First-principles data

r2SCAN run on ScHfIr (Pnma, No. 62), Mössbauer signal from 193Ir nuclei finished: isomer shift at Ir nuclei with respect to a metallic Ir absorber = 2.55 mm/s
r²SCAN+rVV10 run on Rb2GeBr5Cl (I4mm) finished: m_h* (ab plane) = 0.87 m₀, m_h* along c = 25 m₀
r2SCAN run on NaCuHfSe3 (Pnma, No. 62) finished: heat of formation = -1.23 eV/atom
r²SCAN+rVV10 run on CsScGeS3 (P21/m, No. 11) finished: electron effective mass m_e* along the b direction = 0.20 m₀, electron effective mass at 8° from the c axis = 3.2 m₀, m_e* (8° from a*) = 6.2 m₀
r²SCAN+rVV10 run on SrYTe2 (P4/mmm, No. 123) finished: calculated band gap = 0.00 eV
r2SCAN run on (001)-oriented La2Ni3 surface (Cmce, No. 64), top layer half a plane of La, then Ni finished: electron work function = 2.92 eV
r²SCAN with HSE06 band edges run on NaLaGa4S8 (Fddd, No. 70), lanthanum-on-sodium antisite (La_Na), in the growth regime where the defect forms most readily (remark: further charges may be stable) finished: defect formation energy at mid-gap = -0.31 eV
r2SCAN run on NaAuO2 (C2/m, No. 12) finished: calculated density = 7.87 g/cm³, signed distance to the hull of all other phases (positive above) = 9 meV/atom, cohesive energy per atom = 3.42 eV/atom